First-principles data

Y4Ni2C5 [Pmm2] by r2SCAN meta-GGA -> volume of the conventional unit cell (Z = 1) 156.1 Å³, volume per atom 14.19 Å³
orthorhombic ruthenium diboride by DFT-LDA -> volume of the conventional unit cell 52.56 Å³, number of formula units Z 2
V$_4$AlC$_2$P [No. 187] by SevenNet-l3i5 (machine-learned potential) -> volume of the conventional unit cell (Z = 1) 92.17 Å³
TiTa$_2$Mo [No. 225] by r2SCAN meta-GGA -> volume of the conventional unit cell 272.5 Å³, number of formula units Z 4, volume per atom 17.03 Å³